First-principles data

| crystal | functional | remark | result |
|---|---|---|---|
| Ir(001)/rhombohedral trifluoride-structured AlF3(11−20) | r2SCAN+rVV10 | this method failed a lab check: a work of adhesion's change between two substrates | separation work 0.41 J/m²; W_adh (upper limit 2 × metal surface energy) 0.41 J/m²; Young contact angle θY 152 ° |
| hexagonal BN(0001) covered by ThCl4(100) | r2SCAN+rVV10 | - | ideal work of separation (W_sep) 0.133 J/m²; smallest cross-interface atomic separation 3.48 Å; interfacial dipole -0.00554 eV |
| cubic La(100) covered by Hf5Te4(110) | r2SCAN+rVV10 | - | ideal work of separation (W_sep) 1.56 J/m²; smallest cross-interface atomic separation 3.21 Å; work function difference (film minus the substrate) 0.65 eV |
| Pm-3n Nb3Ge(111) on Fm-3m Ir(111) | r2SCAN+rVV10 | - | ideal work of separation (W_sep) 4.80 J/m²; smallest cross-interface atomic separation 2.55 Å; work function difference (film minus the substrate) -1.96 eV |
| Pnma Ca2Sn(001) on P63mc AlN(11-20), fit 2 | r2SCAN+rVV10 | - | ideal work of separation (W_sep) 1.26 J/m²; smallest cross-interface atomic separation 2.20 Å; interfacial dipole -0.497 eV |
| SrBi2Ta2O9(110) covered by CoSn2(100) | r2SCAN+rVV10 | this method failed a lab check: work of separation | ideal work of separation (W_sep) 0.67 J/m² |
| La2SiO5(100) covered by Sm2O2S(0001) | r2SCAN+rVV10 | - | ideal work of separation (W_sep) 1.06 J/m²; smallest cross-interface atomic separation 2.36 Å; interfacial dipole 1.21 eV |
| SnSe2(0001) covered by Ti3O(0001) | r2SCAN+rVV10 | this method failed a lab check: work of separation | ideal work of separation (W_sep) 3.78 J/m² |
| InSe(0001) (P6_3/mmc) covered by TiS3(001) | r2SCAN+rVV10 | - | ideal work of separation (W_sep) 0.29 J/m²; smallest cross-interface atomic separation 3.62 Å; interfacial dipole -0.03 eV |
| LaNi2(100) covered by ZrSiS(001) | r2SCAN+rVV10 | - | ideal work of separation (W_sep) 1.83 J/m²; smallest cross-interface atomic separation 2.23 Å; work function difference (film minus the substrate) 1.40 eV |
| TaMoN(001) covered by In(001), fit 2 | r2SCAN+rVV10 | - | ideal work of separation (W_sep) 1.26 J/m²; smallest cross-interface atomic separation 2.97 Å; work function difference (film minus the substrate) 1.50 eV |
| SnO2(110) covered by P(010), fit 2 | r2SCAN+rVV10 | - | ideal work of separation (W_sep) 0.452 J/m²; smallest cross-interface atomic separation 2.60 Å; interfacial dipole -1.21 eV |
| Fd-3m SrPd2(111) on P42/mnm MoO2(101) | r2SCAN+rVV10 | - | ideal work of separation (W_sep) 2.56 J/m²; smallest cross-interface atomic separation 2.42 Å |
| hexagonal MoTe2(0001) covered by PtF4(010) | r2SCAN+rVV10 | - | ideal work of separation (W_sep) 0.633 J/m²; smallest cross-interface atomic separation 2.74 Å; interfacial dipole 4.59 eV |
| Pm-3m YPt3(100) on I-42d CuPN2(101) | r2SCAN+rVV10 | this method failed a lab check: work of separation | ideal work of separation (W_sep) 2.97 J/m² |
| LaBr3(10-10) covered by In(110) | r2SCAN+rVV10 | this method failed a lab check: work of separation | ideal work of separation (W_sep) 0.205 J/m² |
| P42/mnm SnO2(100) on Pmn21 Cu3AsS4(110) | r2SCAN+rVV10 | - | ideal work of separation (W_sep) 0.321 J/m²; smallest cross-interface atomic separation 2.20 Å; interfacial dipole 0.916 eV |
| AlN(11-20) covered by Lu2O3(100) | r2SCAN+rVV10 | - | ideal work of separation (W_sep) 1.53 J/m²; smallest cross-interface atomic separation 1.74 Å; interfacial dipole -1.13 eV |
| cubic ZnS(100) covered by t-HfO2(100) | r2SCAN+rVV10 | - | ideal work of separation (W_sep) 1.16 J/m²; smallest cross-interface atomic separation 1.96 Å; interfacial dipole -0.887 eV |
| F-43m CdSe(110) on F-43m ZnTe(110) | r2SCAN+rVV10 | - | ideal work of separation (W_sep) 0.938 J/m²; smallest cross-interface atomic separation 2.44 Å |
| BeS(100) covered by Au(111), fit 2 | r2SCAN+rVV10 | this method failed a lab check: work of separation | ideal work of separation (W_sep) 0.951 J/m² |
| CaAgP(10-10) covered by MnPt(110) | r2SCAN+rVV10 | this method failed a lab check: work of separation | ideal work of separation (W_sep) 2.67 J/m² |
| Nb3Au(100) covered by ScSe(100) | r2SCAN+rVV10 | - | ideal work of separation (W_sep) 2.05 J/m²; smallest cross-interface atomic separation 2.90 Å; work function difference (film minus the substrate) -1.05 eV |
| Ti4O5(001) covered by Al(100) | r2SCAN+rVV10 | - | ideal work of separation (W_sep) 1.74 J/m²; smallest cross-interface atomic separation 2.38 Å; work function difference (film minus the substrate) 2.47 eV |